Computed values

We ran HSE06+D3 on PdSe<sub>6</sub>I<sub>2</sub> (P-1) and found that its theoretical direct band gap is 1.640 eV.
We ran r²SCAN on Hf<sub>2</sub>RuGa<sub>2</sub> (P4/mbm) and found that its mean atomic volume is 17 A^3/atom.
We ran GGA-PBEsol on Li<sub>4</sub>BaSb<sub>2</sub> (R-3m) and found that its B<sub>0</sub> is 31 GPa.
When P<sub>8</sub>Te<sub>9</sub> (R-3m) is calculated with rev-vdW-DF2, the theoretical energy band gap is 0.0 eV.
We ran r²SCAN on MgCu8Ga3 (P3m1) and found that its Cu 3d projected DOS at the Fermi level (states/eV per Cu atom) is 0.089, its Ga 4s projected DOS at the Fermi level (states/eV per Ga atom) is 0.085 and its Ga 4p projected DOS at the Fermi level (states/eV per Ga atom) is 0.39.
When cobalt sulfate (P3<sub>1</sub>21) is calculated with r2SCAN+U, the number of electrons in occupied 3d states per Co atom is 7.2, the barycentre of the filled part of the Co 3d band referenced to the valence band edge E<sub>v</sub> is -2.42 eV, the number of electrons in occupied 3p states per S atom is 1.2, the barycentre of the filled part of the S 3p band referenced to the valence band edge E<sub>v</sub> is -6.88 eV, the number of electrons in occupied 2p states per O atom is 4.9 and the barycentre of the filled part of the O 2p band referenced to the valence band edge E<sub>v</sub> is -3.63 eV.
We ran r2SCAN+U on CaU<sub>3</sub>Ti<sub>8</sub>O<sub>24</sub> (P-1) and found that its energy above the convex hull is 0.0 meV atom⁻¹ and its mass per unit volume is 5.66 g/cm³.
When Ta<sub>2</sub>CoB<sub>2</sub> (Immm) is calculated with PBEsol+DMFT at 600 K with a fixed double counting, the spectral weight on magnetic ions normalised to the total at the poorer edge of the DMFT energy gap, assigned 0 if there is no gap or a broad band sets it is 0.00 %.
When MgCdSeTe (010) (Cc) (17.6 Å slab) is calculated with PET-MAD-S 1.6 (machine-learned potential), the surface energy σ is 0.4 J/m².
We ran r²SCAN on Lu<sub>2</sub>UO<sub>6</sub> (P321) and found that its net magnetic moment μ is 0.0 μB/atom.
We ran r2SCAN+rVV10 on La6Bi2SbSe3 (C2/m) and found that its G is 35.0 GPa, its Young's modulus is 88.6 GPa, its Poisson coefficient is 0.27, its mass per unit volume is 6.99 g/cm³, its bulk modulus B is 63.7 GPa and its universal anisotropy is 1.9.
When CuSn<sub>2</sub>Sb (R3m) is calculated with r²SCAN, the (ρλ)_c is 6.335 10⁻¹⁶ Ω m².
We ran r2SCAN with HSE06 band edges on a fluorine dopant on an oxygen site in double perovskite Sr<sub>2</sub>ScTaO<sub>6</sub> (P2<sub>1</sub>/c) (lattice site 4e (0.2, 0.01, 0.26), growth environment where the defect forms most readily) (remark: further charges may be stable) and found that its defect formation energy ΔH<sub>D</sub>,q (q = +1, E<sub>F</sub> = E<sub>V</sub>) is -3.41 eV and its defect formation energy ΔH<sub>D</sub>,q (q = 0, E<sub>F</sub> = E<sub>V</sub>) is 1.40 eV.
When the complex formed by a silicon dopant on an yttrium site and a hafnium dopant on an yttrium site in cubic yttrium oxide (Ia-3) is calculated with HSE, the metastable (+2/+1) level relative to the valence band maximum is 4.79 eV, the metastable (+2/+1) level's depth below the conduction band minimum is 0.87 eV, the metastable (+1/0) level relative to the valence band maximum is 3.88 eV and the metastable donor ionization energy (+1/0) is 1.78 eV.
We ran r2SCAN+rVV10 on VSb<sub>3</sub>S<sub>6</sub> (Cmcm) and found that its mean atomic volume is 26 A^3/atom.
When Cu<sub>2</sub>HfTe<sub>2</sub>S (C2/m) is calculated with HSE, the theoretical energy band gap is 0.4 eV.
We ran r²SCAN on MgRu<sub>2</sub>Sn (Fm-3m) and found that its DOS at E<sub>F</sub> is 0.84 per eV per atom.
We ran r2SCAN+rVV10 on CsCl-type TbMg(110)/tetragonal AgGaS<sub>2</sub>(101) and found that its shortest distance across the interface is 2.55 Å and its interface dipole potential is -1.00 eV.
When La<sub>3</sub>Ni<sub>2</sub>Al<sub>7</sub> (R-3m) is calculated with r²SCAN, the mean atomic volume is 20 A^3/atom.
When BaPdF6 (R-3) is calculated with r²SCAN, the theoretical energy band gap is 2.7 eV.
When Ba<sub>5</sub>Nb<sub>2</sub>O<sub>10</sub> (Cmc2<sub>1</sub>) is calculated with HSE, the theoretical minimum direct band gap is 4.22 eV.
We ran rVV10 on a sheet of WSSe (Pnma) (1 layer) and found that its formation enthalpy is -0.6 eV/atom.
When YTeAt (Pmmn) is calculated with HSE, the theoretical energy band gap is 2.0 eV.
We ran HSE06 + spin-orbit coupling on electrons in Ge5Te4Se (C2/m) and found that its S (600 K, doping 1e+19 cm⁻³) is -360 μV/K and its S (600 K, doping 1e+20 cm⁻³) is -216 μV/K.